MACE-MPA-0+D3(BJ) (machine-learned potential) gives ZnZrO3 (zinc zirconium oxide) (C2/m, #12) a cell volume (20 atoms) of 272.6 Å³ and a volume per atom of 13.63 Å³.
MACE-MPA-0 (machine-learned potential) predicts that Ti2IrAl3 intermetallic (Cmmm, #65) has a cell volume (12 atoms) of 183.5 Å³.